Calculated properties

crystal & space group & theory & total magnetic moment per formula unit [μB] \\
\hline
CaFe$_{2}$N$_{3}$ & Cmc2$_{1}$, #36 & r2SCAN & 0.00 \\